r2SCAN+SOC predicts that CrNi9Sn2 in P4/mmm has a spin magnetization of 0.15 T.